Simulation summary

* InI [Cmcm, no. 63]: r2SCAN shear modulus μ 9 GPa, tensile modulus 22 GPa
* LiMnFeF6 [P321, no. 150]: r²SCAN+U shear modulus μ 30 GPa, tensile modulus 79 GPa
* TiCrAlC [P-6m2]: r2SCAN shear modulus μ 122 GPa, tensile modulus 286 GPa
* rock-salt KI: r²SCAN+rVV10 shear modulus μ 7 GPa, tensile modulus 18 GPa; vs experimental value: shear modulus = 5.8 GPa (polycrystal, 298 K), Young's modulus = 15.34 GPa (NaCl structure, polycrystal, 298 K, Voigt-Reuss-Hill average of single-crystal constants, from single-crystal elastic constants)